Computed values

Compound & Symmetry & System & Method & Remark & Result \\
\hline
kesterite-type copper magnesium tin selenide & - & substitutional Zn on the Cu site (Zn(Cu)), site 2a: 0 0 0 & r²SCAN with HSE06 band edges & - & donor level (+1/0) above E_v 0.96 eV; donor level (+1/0) below E_c 0.01 eV \\
Ca2Co12P7 & #174 & (10-10) face, outermost layer Co, subsurface P and Ca & DFT-r2SCAN & - & work function Φ 3.51 eV \\
Na2MgSi3O8 & #4 & - & DFT-HSE06 & - & ε(0) 7.0 \\
RbS3 & #2 & - & r²SCAN+rVV10 & - & density of states effective mass for electrons 1.4 m0; effective density of states at the conduction band edge at 300 K 4.3e+19 per cm³; energy separation to the next conduction band 1.56 eV; hole effective mass m_p* 2.7 m0; DOS effective mass m*_DOS (holes) 6.7 m0; 300 K effective density of valence-band states N_V 4.4e+20 per cm³ \\
Cu2Au8Sn & C2/m & - & DFT-r2SCAN & - & number of 3d electrons per copper atom in filled states 9.8; E_F-referenced center of mass of the occupied Cu 3d partial DOS -2.37 eV; number of 5d electrons per gold atom in filled states 9.7; E_F-referenced center of mass of the occupied Au 5d partial DOS -4.58 eV; number of 5s electrons per tin atom in filled states 1.7; E_F-referenced center of mass of the occupied Sn 5s partial DOS -7.35 eV \\
SrAgIn11 & C2/m & - & DFT-r2SCAN & - & number of 4d electrons per silver atom in filled states 9.8; E_F-referenced center of mass of the occupied Ag 4d partial DOS -5.41 eV; number of 5s electrons per indium atom in filled states 1.3; E_F-referenced center of mass of the occupied In 5s partial DOS -4.93 eV; number of 5p electrons per indium atom in filled states 1.9; E_F-referenced center of mass of the occupied In 5p partial DOS -3.41 eV \\
GeIrTe4 & C2/m & - & r²SCAN+rVV10 & - & avg. Bader charge (Ge) 0.36 e; avg. Bader charge (Ir) -0.36 e; avg. Bader charge (Te) 0.00 e \\
Zr2CoRhBi2 & #6 & - & DFT-r2SCAN & - & E_f -0.62 eV/atom \\
CH3N3O2S & #2 & - & r²SCAN+D3(BJ) & without LO-TO splitting & maximum zone-center phonon frequency (no LO-TO splitting) 3177 cm⁻¹ \\
Sc2BiSe & R-3m & - & DFT-r2SCAN & - & net magnetization 0.00 μB/atom \\
C12H2AgBr2N4 & P-1 & holes & HSE06 + SOC & - & Seebeck coefficient α for a doping density of 1e+18/cm³ at 600 K 146 μV K⁻¹; Seebeck coefficient α for a doping density of 1e+19/cm³ at 600 K 434 μV K⁻¹; Seebeck coefficient α for a doping density of 1e+20/cm³ at 600 K 292 μV K⁻¹; Seebeck coefficient α for a doping density of 1e+21/cm³ at 600 K 82 μV K⁻¹ \\
Ca2Cu3Si & #194 & - & DFT-r2SCAN & - & λ_dip (reflectance) 600 nm; reflectivity at the dip 45 % \\
NiV11O18 & #1 & - & r²SCAN+U & - & average volume of nickel atoms by Bader partitioning 8.8 Å^3; average volume of vanadium atoms by Bader partitioning 7.8 Å^3; average volume of oxygen atoms by Bader partitioning 11.6 Å^3 \\
V6MnGe & #200 & - & DFT-r2SCAN & - & net magnetization 0.01 μB/atom \\
CdMn2Br6 & #12 & - & r²SCAN+U+rVV10 & - & electron effective mass m_e* at 8° from the (001) normal 0.37 m0; m_e*[010] 0.39 m0; electron effective mass m_e* at 8° from a 0.55 m0 \\
willemite (zinc silicate) & - & (21-31) face, outermost layer Zn, subsurface Zn and 3 O, from the bulk band edges & DFT-r2SCAN & - & surface ionization potential (IP) 7.58 eV \\